First-principles data

We ran LDA on L10 FeNi in P4/mmm and found that its total spin moment per formula unit is 2.94 μB.
When As2Cs3V in C2/c is calculated with r2SCAN+rVV10, the total spin moment per formula unit is 1.95 μB.
When AlCaLiN2 in P-1 is calculated with r²SCAN, the magnetic moment is 0.00 μB/formula unit.
When Cr2SiO7 in P1 is calculated with r2SCAN+U (remark: the magnetic order is undecided), the total spin moment is 2.0 μB per formula unit.
When Al2SiO5 in C2/c is calculated with r²SCAN, the magnetic moment is 0.00 μB/formula unit.
When La4Ti3O12 in P31c is calculated with r2SCANh, the magnetic moment per formula unit is 0.00 μB.
When cadmoindite (CdIn2S4) is calculated with r²SCAN, the net moment m per formula unit is 0.00 μB.
We ran WC on Y5Co4Cu in P4/mmm (remark: another spin order may be lower) and found that its total spin moment per formula unit is 1.81 μB.
When LuIrGe in Pnma is calculated with GGA-PBEsol, the magnetic moment is 0.00 μB per formula unit.
When CuFe2Zr in R3m is calculated with r²SCAN, the total spin moment is 0.00 μB per formula unit.
We ran r2SCAN+rVV10 on Bi2O2Te in I4/mmm and found that its magnetic moment is 0.00 μB/formula unit.
When Ge3O5 in Pmmn is calculated with r²SCAN, the total spin moment per formula unit is 0.00 μB.